DFT results

Crystal, Symmetry, System, Theory, Remark, Surface energy per unit area [J m-2], experiment
Cs2B12H12, No. 202, "(111) surface plane, terminated by 3 H, with Cs beneath", r²SCAN, -, 0.08, -
AlSc5, No. 65, "(010) surface plane, Sc-terminated, with Sc and ScAl beneath", r²SCAN, -, 1.29, -
Hf3Si4Se, I-4m2, (001) surface, r²SCAN, -, 0.22, -
Sn3HgSbP, No. 11, "(010) surface plane, 7.9 Å thick", r²SCAN, doubtful: it includes the strain energy of another functional's geometry, 0.38, -
MoCr3La2Sr2O12, No. 12, "(11-3) surface plane, terminated by 4 O, with O beneath", r²SCAN+U, -, 1.44, -
Cr2GeN, Cmcm, (112) surface, r²SCAN, -, 1.22, -
AuY5Te4, No. 87, "(001) surface plane, 9.1 Å thick", r²SCAN+SOC, doubtful: it includes the strain energy of another functional's geometry, 0.57, -
B4C, Cm, (021) surface, r²SCAN, may be polar, 3.40, -
SnNi8As2, No. 2, "(100) surface plane, 8.2 Å thick", r²SCAN+rVV10, doubtful: it includes the strain energy of another functional's geometry, 1.71, -
Al5Zr4, No. 139, (001) surface plane, r²SCAN, -, 1.83, -
Bi3SbTe6, No. 11, "(10-2) surface plane, Te-terminated, with Te and SbTe2 beneath", r²SCAN+rVV10, -, 0.21, -
WTi3O, No. 221, (110) surface plane, r²SCAN, -, 2.07, -
MgAg7Zn4, Cmmm, (010) surface, r²SCAN, -, 0.97, -
Pb3Ca, No. 221, "(111) surface plane, Pb3Ca-terminated, with Pb3Ca beneath", r²SCAN, -, 0.46, -
Zr3Sb, No. 82, (110) surface plane, r²SCAN, -, 1.45, -
ZnTi3N, No. 63, (001) surface plane, r²SCAN, -, 2.15, -
Ca2CoPd2Si, C2/m, "(001) surface, no spin", GGA-PBEsol, -, 1.24, -
GaSc, No. 63, "(110) surface plane, Ga-terminated, with Sc beneath", r²SCAN, -, 1.69, -
Y2Si2O7, No. 227, (100) surface plane, r²SCAN, -, 1.26, -
tetragonal WO3, No. 130, "(102) surface plane, O-terminated, with O and W beneath", r²SCAN, -, 0.52, -
CeCu2In, Fm-3m, (111) surface, r²SCAN, -, 1.17, -
Mg2HfZr3N6, P63/mmc, (11-23) surface, r²SCAN, -, 2.66, -
monoclinic tridymite (SiO2), No. 9, (101) surface plane, r²SCAN, may be polar, 2.00, SiO2 (phase not stated): mean surface energy 0.287 J/m²
Sn2Cd2As3P, No. 5, "(001) surface plane, terminated by half a plane of As, with Cd beneath", r²SCAN+rVV10, -, 0.73, -